Computed values

When unstrained SrRuO3 (Pnma) is measured, the Sommerfeld coefficient is 33 mJ/(mol K²). PBEsol+DMFT gives tetragonal monostrontium ruthenate (SrRuO3) (space group No. 140) (-1% [001] uniaxial strain) an electronic heat capacity coefficient γ of 37.695 mJ/(mol K²).
PBEsol+DMFT gives a thin film exposing the (110) face of Ti-V compound TiV2 (with a thickness of about 9 Å) an electronic heat capacity coefficient γ of 12.870 mJ/(mol K²).